DFT results

crystal, symmetry, theory, result
Ni₂RhTe₄, No. 12, GGA-PBEsol, volume of the unit cell 283.6 Å³; number of formula units Z 2
Zr₂TiVN₄, No. 160, GGA-PBEsol, cell volume (hexagonal axes) 247.6 Å³; number of atoms in the cell 24
α-SnS, Pnma, GGA-PBE, conventional cell volume (Z = 4) 205.2 Å³
TaNb₅N₆, No. 189, revPBE, cell volume V 130.7 Å³; number of formula units Z 1; volume per atom 10.89 Å³